Computed values

r2SCAN gives LaAlWO6 (P312) a volume of the conventional unit cell of 115.2 Å³ and a number of formula units Z of 1.
HSE06 gives KAuC2 (P42/mmc) a cell volume V (Z = 2) of 208.5 Å³.